Calculated properties

trigonal potassium hexafluoroplumbate (K2PbF6) (P-3m1); r2SCAN shifted to the HSE06 gap; onset of direct absorption at 1 per μm: 5.75 eV; theoretical onset above band gap: 0.22 eV; onset of direct absorption at 10 per μm: 6.06 eV; direct absorption at 589 nm: 0.00 per μm; efficiency of an ideal solar cell 0.5 μm thick by direct absorption: 0.0 %
orthorhombic C4H8Cl4O2Te (Cmcm); r2SCAN+rVV10 shifted to the HSE06 gap; onset of direct absorption at 1 per μm: 3.77 eV; theoretical onset above band gap: 0.11 eV; onset of direct absorption at 10 per μm: 4.13 eV; direct absorption at 589 nm: 0.00 per μm; efficiency of an ideal solar cell 0.5 μm thick by direct absorption: 0.3 %
orthorhombic Ac2(CN2)NCl (Cmmm); r2SCAN shifted to the HSE06 gap; onset of direct absorption at 1 per μm: 3.57 eV; theoretical onset above band gap: 0.95 eV; onset of direct absorption at 10 per μm: 4.25 eV; direct absorption at 589 nm: 0.00 per μm; efficiency of an ideal solar cell 0.5 μm thick by direct absorption: 0.7 %
orthorhombic CaFeOSe (Cmc21); r2SCAN shifted to the HSE06 gap; onset of direct absorption at 1 per μm: 3.11 eV; theoretical onset above band gap: 0.08 eV; onset of direct absorption at 10 per μm: 3.34 eV; direct absorption at 589 nm: 0.00 per μm; efficiency of an ideal solar cell 0.5 μm thick by direct absorption: 3.2 %
monoclinic Li2FeV(PO4)2 (P21/m); r2SCAN+U shifted to the HSE06 gap; onset of direct absorption at 1 per μm: 3.50 eV; theoretical onset above band gap: 0.11 eV; onset of direct absorption at 10 per μm: 3.68 eV; direct absorption at 589 nm: 0.00 per μm; efficiency of an ideal solar cell 0.5 μm thick by direct absorption: 1.0 %
Li2Ca3Br8 (Cmce); r2SCAN+rVV10 shifted to the HSE06 gap; onset of direct absorption at 1 per μm: 6.05 eV; theoretical onset above band gap: 0.25 eV; onset of direct absorption at 10 per μm: 6.51 eV; direct absorption at 589 nm: 0.00 per μm; efficiency of an ideal solar cell 0.5 μm thick by direct absorption: 0.0 %
monoclinic C6H10Cl2N2 (C2/c); r2SCAN+rVV10 shifted to the HSE06 gap; onset of direct absorption at 1 per μm: 5.37 eV; theoretical onset above band gap: 0.05 eV; onset of direct absorption at 10 per μm: 5.45 eV; direct absorption at 589 nm: 0.00 per μm; efficiency of an ideal solar cell 0.5 μm thick by direct absorption: 0.0 %
triclinic C15H15Br2NO4 (P-1); r2SCAN+rVV10 shifted to the HSE06 gap; onset of direct absorption at 1 per μm: 4.03 eV; theoretical onset above band gap: 0.00 eV; onset of direct absorption at 10 per μm: 4.05 eV; direct absorption at 589 nm: 0.00 per μm; efficiency of an ideal solar cell 0.5 μm thick by direct absorption: 0.0 %
RbLuZnSe3 (Cmcm); r2SCAN+rVV10 shifted to the HSE06 gap; onset of direct absorption at 1 per μm: 3.26 eV; theoretical onset above band gap: 0.17 eV; onset of direct absorption at 10 per μm: 3.84 eV; direct absorption at 589 nm: 0.00 per μm; efficiency of an ideal solar cell 0.5 μm thick by direct absorption: 2.3 %
LiCoAlF6 (P42nm); r2SCAN+U shifted to the HSE06 gap; onset of direct absorption at 1 per μm: 7.32 eV; theoretical onset above band gap: 2.03 eV; onset of direct absorption at 10 per μm: 9.19 eV; direct absorption at 589 nm: 0.00 per μm; efficiency of an ideal solar cell 0.5 μm thick by direct absorption: 0.0 %
rhombohedral TlNiAsO4 (R-3); r2SCAN+U shifted to the HSE06 gap; onset of direct absorption at 1 per μm: 4.62 eV; theoretical onset above band gap: 0.11 eV; onset of direct absorption at 10 per μm: 4.78 eV; direct absorption at 589 nm: 0.00 per μm; efficiency of an ideal solar cell 0.5 μm thick by direct absorption: 0.0 %
calcium ferrite-type magnesium aluminate (Pnma); r2SCAN shifted to the HSE06 gap; onset of direct absorption at 1 per μm: 7.26 eV; theoretical onset above band gap: 0.12 eV; onset of direct absorption at 10 per μm: 7.89 eV; direct absorption at 589 nm: 0.00 per μm; efficiency of an ideal solar cell 0.5 μm thick by direct absorption: 0.0 %